Simulation summary

1. rhombohedral In4NP3 [R3m]: PET-OMAD-S (machine-learned potential) volume of the unit cell (hexagonal axes) 547.2 Å³, number of atoms in the cell 24
2. trigonal Fe(OH)Cl [P-3m1]: r2SCAN+rVV10 volume of the unit cell 107.6 Å³, number of formula units Z 2, volume per atom 13.45 Å³
3. thortveitite-type Lu2Si2O7: r2SCAN+D3(BJ)-ATM volume of the unit cell (22 atoms) 274.3 Å³
4. hexagonal AgIn [P6/mmm]: SCAN volume of the unit cell (Z = 3) 134.5 Å³
5. rhombohedral Hf3CN [R32]: DFT-PBEsol volume of the unit cell (hexagonal axes, 30 atoms) 418.0 Å³
6. tetragonal SnSiGe2 [P-4m2]: SevenNet-l3i5 (machine-learned potential) volume of the unit cell 100.8 Å³, number of formula units Z 1, volume per atom 25.21 Å³
7. cubic Cr3Ga [Pm-3n]: MACE-MPA-0 (machine-learned potential) volume of the unit cell 98.18 Å³, number of atoms in the cell 8
8. tetragonal In2Te5 [I4/m]: PBE+D3(BJ) volume of the unit cell (Z = 2) 476.3 Å³, volume per atom 34.02 Å³
9. tetragonal MgTlBiH [P4/nmm]: DFT-r2SCAN volume of the unit cell (8 atoms) 173.4 Å³, volume per atom 21.68 Å³
10. cubic Ti5Cu3 [Im-3m]: r2SCAN+rVV10 volume of the unit cell (16 atoms) 234.0 Å³
11. monoclinic MoVS3Se [Pm]: rVV10 volume of the unit cell (Z = 1) 112.2 Å³, volume per atom 18.69 Å³
12. MgAu2F12 [P-4m2]: r2SCAN+D3(BJ) volume of the unit cell 225.3 Å³, number of atoms in the cell 15
13. rhombohedral Sc4IrAg2Zn [R-3m]: DFT-HSE06 volume of the unit cell (hexagonal axes) 453.0 Å³, number of atoms in the cell 24
14. Pb2Cd2S3Se [P3m1]: DFT-PBEsol volume of the unit cell 240.2 Å³, number of atoms in the cell 8
15. cubic HfFeMg4 [F-43m]: DFT-PBEsol (remark: not the ground state) volume of the unit cell 464.6 Å³, number of atoms in the cell 24
16. cubic ScAgZnAl [F-43m]: PET-OMAD-S (machine-learned potential) volume of the unit cell (16 atoms) 264.3 Å³
17. romarchite (SnO): DFT (LDA) volume of the unit cell 67.78 Å³, number of atoms in the cell 4
18. BaCaBiSbO6 [R3]: DFT-PBEsol volume of the unit cell (hexagonal axes) 445.3 Å³, number of formula units Z 3
19. orthorhombic Ti2B3 [Cmcm]: DFT-PBEsol volume of the unit cell (Z = 4) 183.2 Å³
20. cubic Hf4SiGe3O16 [P-43m]: DFT-PBE volume of the unit cell 601.8 Å³, number of formula units Z 1
21. SiO2 [P6322]: B1WC volume of the unit cell 191.9 Å³, number of atoms in the cell 12, volume per atom 16.00 Å³
22. D022 TiAl3: DFT-PBE volume of the unit cell (Z = 2) 127.5 Å³
23. cubic Au3Mg [Pm-3m]: DFT-r2SCAN volume of the unit cell 69.29 Å³, number of formula units Z 1
24. rhombohedral Lu3AlO6 [R-3]: DFT-r2SCAN volume of the unit cell (hexagonal axes, 60 atoms) 741.6 Å³, volume per atom 12.36 Å³
25. trigonal Cd3Zn3SSe5 [P3m1]: PET-OMAD-S (machine-learned potential) volume of the unit cell 295.5 Å³, number of formula units Z 1
26. cubic LaFe4Sb12 [Im-3]: DFT-r2SCAN volume of the unit cell (34 atoms) 771.8 Å³, volume per atom 22.70 Å³
27. RbNa2AgO2 [Pnnm]: MACE-MPA-0 (machine-learned potential) volume of the unit cell 240.8 Å³, number of formula units Z 2, volume per atom 20.07 Å³
28. Ti2Pt2GeSi [R3m]: vdW-DF-cx volume of the unit cell (hexagonal axes) 309.8 Å³, number of formula units Z 3
29. Sc8Sb2TeSeI8 [P2/m]: DFT-r2SCAN volume of the unit cell 619.6 Å³, number of atoms in the cell 20
30. Cu2TeCl6 [R-3]: r2SCAN+D3(BJ) volume of the unit cell (hexagonal axes, Z = 3) 640.2 Å³
31. Ga5AlP6 [P3m1]: GFN1-xTB (tight binding) volume of the unit cell (12 atoms) 268.1 Å³, volume per atom 22.34 Å³
32. α-BeH2 [Ibam]: BLYP volume of the unit cell 317.2 Å³, number of atoms in the cell 36, volume per atom 8.810 Å³